Computed values

tetragonal Cd3SeTe2 [#119] by Stillinger-Weber (force field) → highest zone-centre vibration of the computed cell 238.8 cm⁻¹
monoclinic CaSrBaB2O6 [#8] by r²SCAN → highest zone-centre vibration of the computed cell 1252 cm⁻¹, energy of mixing from Ba2CaB2O6 and Sr2CaB2O6 in the C2/m structure 10.11 meV/atom
B1 burnt lime by GGA-PBEsol → highest zone-centre vibration of the computed cell 386.1 cm⁻¹
monoclinic ordered In0.4Ga0.2Al0.4P0.6Sb0.4 [#8] by HSE → highest zone-centre vibration of the computed cell 419.6 cm⁻¹, energy of mixing from Ga3Al2P3Sb2 and In3Al2P3Sb2 in the Imm2 structure -2.364 meV/atom